Simulation summary

crystal, space group, method, result
Pd2SrSbAs, P4/nmm, DFT-r2SCAN, Poisson's ratio 0.38; mass density 7.58 g/cm3; K 89.0 GPa
Sn4Pd3MnLa2, P-4m2, DFT-r2SCAN, Poisson's ratio 0.38; mass density 8.14 g/cm3; K 91.1 GPa; compressional wave velocity 3.91 km/s